Calculated properties

boron carbide (B13C2)
functional: r2SCAN
unit cell volume (hexagonal axes): 333.9 Å³
number of atoms in the cell: 45

Si2C (space group C222_1)
functional: PET-MAD-S 1.6 (machine-learned potential)
unit cell volume (Z = 8): 295.1 Å³
volume per atom: 12.30 Å³